1. Rb2POF5 (I4mm): r2SCAN with spin–orbit coupling r2SCAN band gap with spin-orbit coupling 5.57 eV